crystal  space group  case  method  lowest optical phonon at the zone centre (negative if imaginary) [cm⁻¹]
MgCaBa  I4mm, tetragonal  -  PET-OMAD-S (machine-learned potential)  83.78
MoPt2  Immm  -2% uniaxial strain along [010]  r²SCAN  112.6
TiMg6O8  Fm-3m, cubic  uniaxially strained by +0.75% along [001]  HSE06  188.6
RhPtMo2  Cmmm, orthorhombic  -  PET-OMat-S (machine-learned potential)  84.65